First-principles data

1. Ba5Al5Sb (P-6m2): DFT (r2SCAN) elastic constant (C11) 62.8 GPa, elastic constant (C12) 16.4 GPa, elastic constant (C13) 15.0 GPa, elastic constant (C33) 67.6 GPa, elastic constant (C44) 17.4 GPa
2. LuNi (Pnma): DFT (r2SCAN) elastic constant (C11) 120 GPa, elastic constant (C12) 87.3 GPa, elastic constant (C13) 65.7 GPa, elastic constant (C22) 129 GPa, elastic constant (C23) 87.0 GPa, elastic constant (C33) 137 GPa
3. BaLaPd4In2 (P-6m2): DFT (r2SCAN) elastic constant (C11) 121 GPa, elastic constant (C12) 61.6 GPa, elastic constant (C13) 36.7 GPa, elastic constant (C33) 80.6 GPa, elastic constant (C44) 19.9 GPa
4. Sr2ZnRhO6 (R-3): DFT (r2SCAN) elastic constant (C11) 184 GPa, elastic constant (C12) 146 GPa, elastic constant (C13) 109 GPa, elastic constant (C33) 210 GPa, elastic constant (C44) 41.2 GPa, elastic constant (C14) 25.1 GPa
5. BaLa2ZnO5 (I4/mcm): DFT (r2SCAN) elastic constant (C11) 192 GPa, elastic constant (C12) 87.0 GPa, elastic constant (C13) 74.6 GPa, elastic constant (C33) 206 GPa, elastic constant (C44) 61.4 GPa, elastic constant (C66) 56.9 GPa
6. Ba3Ti4Ta4O21 (C2/c): DFT (r2SCAN) elastic constant (C44) 78.5 GPa, elastic constant (C55) 78.2 GPa, elastic constant (C66) 95.0 GPa, elastic constant (C15) 2.6 GPa, elastic constant (C25) 2.2 GPa, elastic constant (C35) 3.7 GPa
7. Ba3VO6 (Cmc2_1): DFT (r2SCAN) elastic constant (C11) 79.7 GPa, elastic constant (C12) 30.3 GPa, elastic constant (C13) 45.9 GPa, elastic constant (C22) 62.8 GPa, elastic constant (C23) 44.3 GPa, elastic constant (C33) 84.9 GPa
8. Sc3SnN2 (P6_3/mmc): DFT (r2SCAN) elastic constant (C11) 285 GPa, elastic constant (C12) 76.2 GPa, elastic constant (C13) 62.9 GPa, elastic constant (C33) 272 GPa, elastic constant (C44) 89.9 GPa